Calculated properties

WS₂, 2D sheet, biaxially strained in plane by +0.5% by GFN1-xTB (tight binding) => elastic strain energy 0.637 meV/atom, mean in-plane 2D stress (positive = tensile) 0.682 N/m
SrPdPt₂O₆ (space group Cmmm, No. 65), +3% (100) biaxial strain by SevenNet-0 (machine-learned potential) => elastic strain energy 18.09 meV/atom, ⟨σ∥⟩ (tension positive) 7.573 GPa